PbO (space group Cmce) by r2SCAN+rVV10 => energy above the hull (EAH) 35 meV per atom, crystal binding energy relative to isolated atoms 4.21 eV atom⁻¹, mass per unit volume 9.91 g/cm³, formation energy per atom including spin-orbit coupling -1.116 eV atom⁻¹; vs measured: PbO (P4/nmm): formation enthalpy -219.2 kJ/mol (red form); PbO (phase not stated): cohesive energy 661.5 kJ/mol (standard enthalpy of atomisation at 298 K); PbO (α, P4/nmm): density 9.13 g/cm³
Ti6Mn5Si (space group Pmmn) by r2SCAN meta-GGA => energy above the hull (EAH) 48 meV per atom, crystal binding energy relative to isolated atoms 4.30 eV atom⁻¹, mass per unit volume 5.95 g/cm³
CaAl4Si2O11 (space group Cc) by r2SCAN meta-GGA => energy above the hull (EAH) 77 meV per atom, crystal binding energy relative to isolated atoms 6.36 eV atom⁻¹, mass per unit volume 3.91 g/cm³
CaSi (space group P2_12_12_1) by r2SCAN meta-GGA => energy above the hull (EAH) 84 meV per atom, crystal binding energy relative to isolated atoms 3.90 eV atom⁻¹, mass per unit volume 2.40 g/cm³; vs measured: CaSi (phase not stated): density 2.39 g/cm³ (orthorhombic)
C14H11ClF3N (space group P-1) by r2SCAN+rVV10 => energy above the hull (EAH) 221 meV per atom, crystal binding energy relative to isolated atoms 5.05 eV atom⁻¹, mass per unit volume 1.56 g/cm³
Ba2CrNpO6 (space group Fm-3m) by r2SCAN+U => energy above the hull (EAH) 0.0 meV per atom, mass per unit volume 7.67 g/cm³, formation energy per atom including spin-orbit coupling -3.157 eV atom⁻¹
BeSn2Br6 (space group C2/c) by r2SCAN+rVV10 => energy above the hull (EAH) 54 meV per atom, crystal binding energy relative to isolated atoms 3.07 eV atom⁻¹, mass per unit volume 4.36 g/cm³, formation energy per atom including spin-orbit coupling -0.871 eV atom⁻¹
Cs3Sm2TbS6 (space group C2/m) by r2SCAN+rVV10 (remark: 4f levels left out) => energy above the hull (EAH) 4 meV per atom, mass per unit volume 4.92 g/cm³
NiSbBO5 (space group C2/c) by r2SCAN+U => energy above the hull (EAH) 137 meV per atom, mass per unit volume 5.65 g/cm³, formation energy per atom including spin-orbit coupling -1.757 eV atom⁻¹
glaserite-type Rb3NaRu2O8 by r2SCAN meta-GGA => energy above the hull (EAH) 1 meV per atom, crystal binding energy relative to isolated atoms 4.23 eV atom⁻¹, mass per unit volume 4.03 g/cm³
Yb2FeSbO7 (space group Imma) by r2SCAN+U => energy above the hull (EAH) 1 meV per atom, mass per unit volume 8.06 g/cm³, formation energy per atom including spin-orbit coupling -2.616 eV atom⁻¹
N3SO2F (space group Cc) by r2SCAN+rVV10 => energy above the hull (EAH) 343 meV per atom, crystal binding energy relative to isolated atoms 3.94 eV atom⁻¹, mass per unit volume 2.18 g/cm³
Ce3(BO3)2Cl3 (space group P6_3/m) by r2SCAN+U => energy above the hull (EAH) 8 meV per atom, mass per unit volume 4.98 g/cm³
Ba4Nb2O9 (space group P-3m1) by r2SCAN meta-GGA => energy above the hull (EAH) 26 meV per atom, crystal binding energy relative to isolated atoms 6.22 eV atom⁻¹, mass per unit volume 5.74 g/cm³
BaFe3(PO4)3 (space group Imma) by r2SCAN+U => energy above the hull (EAH) 0.0 meV per atom, mass per unit volume 4.12 g/cm³
Rb2MnGeI6 (space group P1) by r2SCAN+U+rVV10 => energy above the hull (EAH) 40 meV per atom, mass per unit volume 4.16 g/cm³, formation energy per atom including spin-orbit coupling -0.990 eV atom⁻¹
PuHfBr6 (space group C2/m) by r2SCAN+rVV10 => energy above the hull (EAH) 55 meV per atom, crystal binding energy relative to isolated atoms 4.07 eV atom⁻¹, mass per unit volume 5.81 g/cm³, formation energy per atom including spin-orbit coupling -1.623 eV atom⁻¹
Tl2PmYSe4 (space group P2/m) by r2SCAN+rVV10 (remark: 4f levels left out) => energy above the hull (EAH) 3 meV per atom, mass per unit volume 6.80 g/cm³, formation energy per atom including spin-orbit coupling -1.565 eV atom⁻¹
AuSe4S2Br2 (space group P-1) by r2SCAN+rVV10 => energy above the hull (EAH) 51 meV per atom, crystal binding energy relative to isolated atoms 2.67 eV atom⁻¹, mass per unit volume 5.17 g/cm³, formation energy per atom including spin-orbit coupling -0.028 eV atom⁻¹
Ca3Mn(SO4)2(OH)6·3H2O (space group P6_3/mmc) by r2SCAN+U => energy above the hull (EAH) 0.0 meV per atom, mass per unit volume 2.58 g/cm³; vs measured: Ca3Mn(SO4)2(OH)6(H2O)3 (despujolsite, P-62c): density 2.54 g/cm³ (X-ray density from cell)
Cs6IBr5 (space group C2/m) by r2SCAN+rVV10 => energy above the hull (EAH) 46 meV per atom, crystal binding energy relative to isolated atoms 3.10 eV atom⁻¹, mass per unit volume 3.77 g/cm³, formation energy per atom including spin-orbit coupling -1.967 eV atom⁻¹
Li6FeBr6Cl2 (space group I4/mmm) by r2SCAN+U => energy above the hull (EAH) 15 meV per atom, mass per unit volume 3.44 g/cm³
Nd6Si4S17 (space group P-1) by r2SCAN meta-GGA (remark: 4f levels left out) => energy above the hull (EAH) 9 meV per atom, mass per unit volume 4.00 g/cm³; vs measured: density 4.104 g/cm³ (triclinic, calculated from X-ray cell)
Ni2ScGeO6 (space group P1) by r2SCAN+U => energy above the hull (EAH) 70 meV per atom, mass per unit volume 5.51 g/cm³